Simulation summary

We ran r2SCAN on Pa2Pt4BeSi3 (P-4m2, No. 115) and found that its E above hull is 0.0 meV/atom, its crystal binding energy relative to isolated atoms is 6.32 eV/atom, its DOS(E_F) is 0.51 per eV per atom, its band value of the electronic specific heat coefficient is 12.1 mJ/(mol K²), its density is 13.23 g/cm³ and its energy of formation including the spin-orbit interaction is -1.003 eV/atom.
We ran r2SCAN on Ca5Ga3 (I4/mcm, No. 140) and found that its E above hull is 6 meV/atom, its crystal binding energy relative to isolated atoms is 2.80 eV/atom, its DOS(E_F) is 0.54 per eV per atom, its band value of the electronic specific heat coefficient is 10.08 mJ/(mol K²) and its density is 2.92 g/cm³.
We ran r2SCAN on CuAl3 (Pnma, No. 62) and found that its E above hull is 75 meV/atom, its crystal binding energy relative to isolated atoms is 3.75 eV/atom, its DOS(E_F) is 0.30 per eV per atom, its band value of the electronic specific heat coefficient is 2.84 mJ/(mol K²) and its density is 3.96 g/cm³.
We ran r2SCAN on beta′-AgZn and found that its E above hull is 17 meV/atom, its crystal binding energy relative to isolated atoms is 2.20 eV/atom, its DOS(E_F) is 0.23 per eV per atom, its band value of the electronic specific heat coefficient is 1.10 mJ/(mol K²) and its density is 9.29 g/cm³.
When BaRhPF (P4/nmm) is calculated with r2SCAN, the E above hull is 9 meV/atom, the crystal binding energy relative to isolated atoms is 5.18 eV/atom, the DOS(E_F) is 0.30 per eV per atom, the band value of the electronic specific heat coefficient is 2.88 mJ/(mol K²) and the density is 6.14 g/cm³.
When lanthanum dialuminide (LaAl2) (P6/mmm, No. 191) is calculated with r2SCAN, the E above hull is 27 meV/atom, the crystal binding energy relative to isolated atoms is 4.22 eV/atom, the DOS(E_F) is 0.52 per eV per atom, the band value of the electronic specific heat coefficient is 3.72 mJ/(mol K²) and the density is 4.15 g/cm³. In the lab, LaAl2 (Fd-3m) shows a density of 4.74 g/cm³ (X-ray density). In the lab, LaAl2 (cubic Laves, Fd-3m) shows a Sommerfeld coefficient of 11.01 mJ/(mol K²) (specific heat).
When ZrPd12Sn3 (P4/mmm, No. 123) is calculated with r2SCAN, the E above hull is 0.0 meV/atom, the crystal binding energy relative to isolated atoms is 4.63 eV/atom, the DOS(E_F) is 0.24 per eV per atom, the band value of the electronic specific heat coefficient is 9.1 mJ/(mol K²), the density is 11.18 g/cm³ and the energy of formation including the spin-orbit interaction is -0.587 eV/atom.
When La2Ru2Al (Cmce) is calculated with r2SCAN, the E above hull is 30 meV/atom, the crystal binding energy relative to isolated atoms is 5.26 eV/atom, the DOS(E_F) is 0.58 per eV per atom, the band value of the electronic specific heat coefficient is 6.80 mJ/(mol K²) and the density is 7.60 g/cm³.
When LaPd7Cu5 (Imm2, No. 44) is calculated with r2SCAN, the E above hull is 1 meV/atom, the crystal binding energy relative to isolated atoms is 4.35 eV/atom, the DOS(E_F) is 0.28 per eV per atom, the band value of the electronic specific heat coefficient is 8.5 mJ/(mol K²) and the density is 10.28 g/cm³.
When Cs3CaCe3S8 (R-3m) is calculated with r2SCAN+rVV10, the E above hull is 35 meV/atom, the crystal binding energy relative to isolated atoms is 4.84 eV/atom, the DOS(E_F) is 0.93 per eV per atom, the band value of the electronic specific heat coefficient is 33.0 mJ/(mol K²) and the density is 3.91 g/cm³.
When antiperovskite Co3GaN is calculated with r2SCAN, the E above hull is 180 meV/atom, the crystal binding energy relative to isolated atoms is 4.44 eV/atom, the DOS(E_F) is 0.34 per eV per atom, the band value of the electronic specific heat coefficient is 3.95 mJ/(mol K²) and the density is 8.39 g/cm³.
We ran r2SCAN on BaCoGa6 (P4/mmm) and found that its E above hull is 77 meV/atom, its crystal binding energy relative to isolated atoms is 3.29 eV/atom, its DOS(E_F) is 0.32 per eV per atom, its band value of the electronic specific heat coefficient is 6.00 mJ/(mol K²) and its density is 6.57 g/cm³.